formula; space group; measured; functional; result
AlScO3 perovskite; -; density = 4.28 g/cm³ (perovskite); r2SCAN; "ρ_calc 4.29 g/cc; formation energy with respect to competing phases 14 meV atom⁻¹; cohesive energy 6.80 eV atom⁻¹"
MgNi2Be4; I4/mmm; -; r2SCAN; "ρ_calc 4.18 g/cc; cohesive energy 3.87 eV atom⁻¹; density of states at the Fermi level 0.349 per eV per atom"
WPb3O6; Pc, #7; -; r2SCAN; "ρ_calc 9.19 g/cc; formation energy with respect to competing phases 30 meV atom⁻¹; cohesive energy 5.07 eV atom⁻¹"
GdLiTe2; R-3m, #166; -; r2SCAN; "ρ_calc 5.90 g/cc; formation energy with respect to competing phases -25 meV atom⁻¹; cohesive energy 4.04 eV atom⁻¹"
CeRuC2; Cmcm; -; r2SCAN; "ρ_calc 8.24 g/cc; formation energy with respect to competing phases -47 meV atom⁻¹; cohesive energy 6.68 eV atom⁻¹; density of states at the Fermi level 0.50 per eV per atom"
Cu2SbS4; P-3m1; -; PBEsol; "ρ_calc 4.63 g/cc; density of states at the Fermi level 0.39 per eV per atom"
AgLaSiS4; I-4, #82; -; r²SCAN+rVV10; "ρ_calc 4.34 g/cc; formation energy with respect to competing phases 28 meV atom⁻¹; cohesive energy 4.79 eV atom⁻¹"
ThNCl; P4/nmm, #129; -; r2SCAN; "ρ_calc 7.98 g/cc; formation energy with respect to competing phases -318 meV atom⁻¹; cohesive energy 6.45 eV atom⁻¹"
Sr2AlWO6; I4/mmm; -; r²SCAN+U; "ρ_calc 6.84 g/cc; formation energy with respect to competing phases 8 meV atom⁻¹"
Cu2Al; P-62m; -; r2SCAN; "ρ_calc 6.83 g/cc; formation energy with respect to competing phases 68 meV atom⁻¹; cohesive energy 3.96 eV atom⁻¹; density of states at the Fermi level 0.22 per eV per atom"
PtPd4BaAs3; Cmcm, #63; -; r2SCAN; "ρ_calc 9.54 g/cc; cohesive energy 4.30 eV atom⁻¹; density of states at the Fermi level 0.346 per eV per atom"
Co2CuNaO4; P-3m1, #164; -; r2SCAN; "ρ_calc 5.84 g/cc; formation energy with respect to competing phases 1 meV atom⁻¹; cohesive energy 4.57 eV atom⁻¹"
Ga2Eu; P6_3/mmc, #194; -; r2SCAN; "ρ_calc 7.25 g/cc; formation energy with respect to competing phases -30 meV atom⁻¹; cohesive energy 3.25 eV atom⁻¹; density of states at the Fermi level 0.17 per eV per atom"
PtZnTeO6; P321, #150; -; r2SCAN; "ρ_calc 8.05 g/cc; formation energy with respect to competing phases -20 meV atom⁻¹"
Al2FeLi3O6; C2/m, #12; -; r²SCAN+U; "ρ_calc 3.73 g/cc; formation energy with respect to competing phases 22 meV atom⁻¹"
RhSbF8; C2/m; -; r²SCAN+rVV10; "ρ_calc 5.14 g/cc; cohesive energy 3.62 eV atom⁻¹"